First-principles data

SnSi5Ge6 (P3m1, #156) | PET-OMat-S (machine-learned potential) | bulk modulus K: 66 GPa
MgZnSnSe4 (Ama2, #40) | PET-OMAD-S+D3(BJ) (machine-learned potential) | bulk modulus K: 35 GPa
gamma-molybdenum monocarbide (P-6m2, #187), at 10 GPa | PET-OMAD-S (machine-learned potential) | bulk modulus K: 367 GPa
Al2AsPS4Se4 (P2, #3), 1 + 1 superlattice | PET-MAD-S 1.6+D3(BJ) (machine-learned potential) | bulk modulus K: 19 GPa
disilicon dinitride oxide (Pnma, #62) | r2SCAN | bulk modulus K: 59 GPa
thallium tetrafluoroaluminate (P4/mmm, #123) | r2SCAN+rVV10 | bulk modulus K: 74 GPa
double perovskite Cs2TlAgBr6 | r2SCAN | bulk modulus K: 27 GPa
BeCdZnTe3 (P3m1, #156) | PBE | bulk modulus K: 43 GPa
Ag2HgSnS4 (P-42c, #112) | r2SCAN+rVV10 | bulk modulus K: 60 GPa
InAlP2 (P3m1, #156) | PBEsol | bulk modulus K: 76 GPa
B2 nickel beryllide | PBEsol | bulk modulus K: 197 GPa
NiCuAl2 (P4/mmm, #123) | r2SCAN | bulk modulus K: 156 GPa
Ti3MoSi8 (C222) | r2SCAN | bulk modulus K: 164 GPa
YRh2B (Pnma) | r2SCAN | bulk modulus K: 168 GPa
TaTiC2 (P4/mmm, #123) | PBEsol | bulk modulus K: 309 GPa
Cs2OsONI5 (I4mm, #107) | r2SCAN+rVV10 | bulk modulus K: 12 GPa
Na2Li2SeS (P-6m2, #187) | r2SCAN+rVV10 | bulk modulus K: 33 GPa
Ti2VCN2 (I4mm, #107) | PBEsol | bulk modulus K: 300 GPa
IrPd3 (Pm-3m, #221) | PET-OMAD-S (machine-learned potential) | bulk modulus K: 226 GPa
LaZn (Pm-3m, #221) | MACE-MPA-0 (machine-learned potential) | bulk modulus K: 44 GPa
TiNi2Sn (Fm-3m, #225) | LDA | bulk modulus K: 191 GPa
CaScSiH (P-6m2, #187) | LDA | bulk modulus K: 64 GPa
NaCl-type sodium hydride | PBE | bulk modulus K: 23 GPa [measured: bulk modulus = 19 GPa (NaCl)]
beta-lutetium borate | PBEsol | bulk modulus K: 156 GPa
Mo3Ag (Pm-3n) | PBEsol | bulk modulus K: 246 GPa
MnCuZn2Sb2 (P-4m2, #115) | r2SCAN | bulk modulus K: 72 GPa
Ta3HfC4 (Pm-3m) | PET-MAD-S 1.6 (machine-learned potential) | bulk modulus K: 252 GPa
HfTi2CN2 (P-3m1, #164) | r2SCAN | bulk modulus K: 254 GPa
VPtSi (F-43m, #216) | PET-OMat-S (machine-learned potential) | bulk modulus K: 169 GPa
MgCdS2 (P3m1, #156) | PBEsol | bulk modulus K: 60 GPa
TiNb2CN2 (I4/mmm, #139) | PBEsol | bulk modulus K: 295 GPa
WGeSi (Fdd2, #43) | PET-OMat-S (machine-learned potential) | bulk modulus K: 186 GPa